Simulation summary

O1 P1 Sb1 Sr4 (I4mm, tetragonal) by r2SCAN+rVV10 → rms vibrational amplitude of oxygen in the c direction at 298 K 0.117 Å, root mean square atomic displacement (O, ⊥ c, 298 K) 0.083 Å
Ba4 Mn3 Nd1 O12 (R3̄m, rhombohedral) by r2SCAN+U → rms vibrational amplitude of barium in the c direction at 298 K 0.115 Å, root mean square atomic displacement (Ba, ⊥ c, 298 K) 0.092 Å, rms vibrational amplitude of neodymium in the c direction at 298 K 0.068 Å, root mean square atomic displacement (Nd, ⊥ c, 298 K) 0.077 Å, rms vibrational amplitude of manganese in the c direction at 298 K 0.077 Å, root mean square atomic displacement (Mn, ⊥ c, 298 K) 0.073 Å
Cs4 O4 Zr1 (P2₁/c, monoclinic) by r2SCAN+rVV10 → rms displacement u_rms of O along [100] at T = 298 K 0.156 Å, rms displacement of O along the b axis at 298 K 0.172 Å, rms vibrational amplitude of oxygen in the c direction at 298 K 0.158 Å
Ba1 S3 Se1 (Pnma, orthorhombic) by r2SCAN+rVV10 → rms displacement u_rms of Ba along [100] at T = 298 K 0.127 Å, rms displacement of Ba along the b axis at 298 K 0.119 Å, rms vibrational amplitude of barium in the c direction at 298 K 0.114 Å, rms displacement u_rms of Se along [100] at T = 298 K 0.105 Å, rms displacement of Se along the b axis at 298 K 0.100 Å, rms vibrational amplitude of selenium in the c direction at 298 K 0.109 Å
Ag1 Al2 Au1 Te4 (I4̄, tetragonal) by r2SCAN+rVV10 → rms vibrational amplitude of tellurium in the c direction at 298 K 0.133 Å, root mean square atomic displacement (Te, ⊥ c, 298 K) 0.123 Å
LiAlSiO4·H2O (Pna21) by DFT-r2SCAN → rms displacement u_rms of Li along [100] at T = 298 K 0.130 Å, rms displacement of Li along the b axis at 298 K 0.113 Å, rms vibrational amplitude of lithium in the c direction at 298 K 0.102 Å, rms displacement u_rms of Al along [100] at T = 298 K 0.074 Å, rms displacement of Al along the b axis at 298 K 0.076 Å, rms vibrational amplitude of aluminum in the c direction at 298 K 0.073 Å
Li1 P1 Se4 Zn1 (I4̄, tetragonal) by r2SCAN+rVV10 → rms vibrational amplitude of selenium in the c direction at 298 K 0.145 Å, root mean square atomic displacement (Se, ⊥ c, 298 K) 0.121 Å
Ba4SrTe5 (R-3m) by r2SCAN+rVV10 → rms vibrational amplitude of barium in the c direction at 298 K 0.112 Å, root mean square atomic displacement (Ba, ⊥ c, 298 K) 0.109 Å, rms vibrational amplitude of strontium in the c direction at 298 K 0.112 Å, root mean square atomic displacement (Sr, ⊥ c, 298 K) 0.113 Å, rms vibrational amplitude of tellurium in the c direction at 298 K 0.111 Å, root mean square atomic displacement (Te, ⊥ c, 298 K) 0.110 Å
Ca1 Se3 Sr2 (Immm, orthorhombic) by r2SCAN+rVV10 → rms displacement u_rms of Se along [100] at T = 298 K 0.093 Å, rms displacement of Se along the b axis at 298 K 0.095 Å, rms vibrational amplitude of selenium in the c direction at 298 K 0.093 Å
F6 Rb2 Tc1 (P3̄m1, trigonal) by DFT-r2SCAN → rms vibrational amplitude of rubidium in the c direction at 298 K 0.141 Å, root mean square atomic displacement (Rb, ⊥ c, 298 K) 0.130 Å, rms vibrational amplitude of technetium in the c direction at 298 K 0.113 Å, root mean square atomic displacement (Tc, ⊥ c, 298 K) 0.101 Å, rms vibrational amplitude of fluorine in the c direction at 298 K 0.152 Å, root mean square atomic displacement (F, ⊥ c, 298 K) 0.144 Å
Nd3SbO7 (Cmcm) by DFT-r2SCAN → rms displacement u_rms of O along [100] at T = 298 K 0.096 Å, rms displacement of O along the b axis at 298 K 0.085 Å, rms vibrational amplitude of oxygen in the c direction at 298 K 0.076 Å
Ca5Bi3F (I4/mcm) by r2SCAN+rVV10 → rms vibrational amplitude of calcium in the c direction at 298 K 0.116 Å, root mean square atomic displacement (Ca, ⊥ c, 298 K) 0.119 Å, rms vibrational amplitude of bismuth in the c direction at 298 K 0.108 Å, root mean square atomic displacement (Bi, ⊥ c, 298 K) 0.101 Å, rms vibrational amplitude of fluorine in the c direction at 298 K 0.096 Å, root mean square atomic displacement (F, ⊥ c, 298 K) 0.113 Å
F4 Mg1 Zn1 (Pnc2, orthorhombic) by DFT-r2SCAN → rms displacement u_rms of F along [100] at T = 298 K 0.092 Å, rms displacement of F along the b axis at 298 K 0.099 Å, rms vibrational amplitude of fluorine in the c direction at 298 K 0.096 Å
Ge1 K1 N1 O1 (Pca2₁, orthorhombic) by DFT-r2SCAN → rms displacement u_rms of O along [100] at T = 298 K 0.119 Å, rms displacement of O along the b axis at 298 K 0.081 Å, rms vibrational amplitude of oxygen in the c direction at 298 K 0.098 Å, rms displacement u_rms of N along [100] at T = 298 K 0.073 Å, rms displacement of N along the b axis at 298 K 0.103 Å, rms vibrational amplitude of nitrogen in the c direction at 298 K 0.068 Å
beta-chromic phosphate by r2SCAN+U → rms displacement u_rms of O along [100] at T = 298 K 0.071 Å, rms displacement of O along the b axis at 298 K 0.071 Å, rms vibrational amplitude of oxygen in the c direction at 298 K 0.071 Å
Ca1 Ge2 Ni1 (Cmcm, orthorhombic) by DFT-r2SCAN → rms displacement u_rms of Ge along [100] at T = 298 K 0.102 Å, rms displacement of Ge along the b axis at 298 K 0.083 Å, rms vibrational amplitude of germanium in the c direction at 298 K 0.081 Å